MgSe4Tm2 spinel(111) slab, top layer a half-occupied layer of Tm, then Mg, from the bulk band edges by HSE06 (remark: 4f levels left out) → surface ionization energy 5.49 eV
2H-S2W, Sn_S defect by HSE06 → emission FWHM at 300 K for electron capture in charge state 0 0.21 eV
BaBiO6Ta (space group No. 163) by HSE06 → calculated energy band gap 2.96 eV
Al2BrClS2 (space group No. 8) by r2SCAN+D3(BJ) (remark: doubtful) → harmonic mean of the directional hole effective masses 1.122 mₑ
C2Ga2TiZr5 (space group No. 38) by PBEsol → bulk modulus B0 141 GPa
InPdTb (space group No. 189) by r²SCAN → elastic shear modulus 28.8 GPa, Young's modulus of elasticity 78.6 GPa, Poisson's ratio 0.36, density 9.67 g/cm^3, B 95.0 GPa, universal anisotropy index A^U 0.88
AgAl5CoRu3 (space group No. 8), neutral V_Al defect (next to 2 Ag, 4 Al, 1 Co and 3 Ru), 30 atoms per supercell by r2SCAN+rVV10 → average DOS within approximately ±0.4 eV of the Fermi level 0.395 states/eV per atom, degree of spin polarisation around EF -19.18 %, total spin magnetic moment of the cell 8.104 Bohr magnetons, largest atomic spin magnetic moment 2.258 Bohr magnetons
AgZrBr6 (space group C2/m) by HSE06 → calculated energy band gap 0.93 eV
1212-type Ba2Cu2O7PrTl by r²SCAN → energy separation to the next valence band of the same spin 0.00 eV
MoGeO2 (space group R-3m) by SevenNet-0 (machine-learned potential) (remark: doubtful: it relaxed to a cell whose proportions differ from the given one's by over 8%) → V/N 13.8 A^3/atom
Ti2PdCuGa2 (space group P-6m2) by r²SCAN → magnetic polarization J 0.22 T, P(EF) -3 %
Li2S3Si (space group No. 36) by r2SCAN, harmonic → r2SCAN frequency of the lowest optical mode at Γ (negative values denote imaginary frequencies) 94 cm-1, r2SCAN maximum zone-center phonon frequency without the nonanalytic correction 593 cm-1, softest cell-doubling zone-boundary phonon in r2SCAN (imaginary frequencies given as negative) 59 cm-1, wavenumber of the largest imaginary mode at the r²SCAN level (written as negative, 0 if absent) 0 cm-1, highest r2SCAN phonon frequency 637 cm-1, r2SCAN phonon frequency averaged over all modes 291 cm-1
Cu7Sr2 (space group No. 166) by r²SCAN → bare Drude plasma energy 3.47 eV, minimum unscreened plasma energy over polarizations 3.32 eV, ħω of the lowest plasmon 7.30 eV, −Re(ε)/Im(ε) at a wavelength of 633 nm 1.1, solar absorptance of an opaque sample 29 %, daylight transmittance of a 10 nm film 40 %
orthopyroxene O3SiZn by r²SCAN → bulk modulus B0 65 GPa; vs observed: O3SiZn (high-pressure P21/c clinopyroxene): bulk modulus = 68 GPa (K0 of high-pressure phase)
PrRu4P12 (space group Im-3) by r²SCAN → V/N 15.5 A^3/atom
CdPSbSn (space group No. 24), p-type carriers by HSE06 + spin-orbit coupling → peak relaxation-time-normalized power factor at 300 K with S at least 100 μV K⁻¹ in absolute value 4.4 ×10¹⁰ W/(m K² s), peak relaxation-time-normalized power factor at 600 K with S at least 100 μV K⁻¹ in absolute value 17 ×10¹⁰ W/(m K² s), peak relaxation-time-normalized power factor at 900 K with S at least 100 μV K⁻¹ in absolute value 38 ×10¹⁰ W/(m K² s)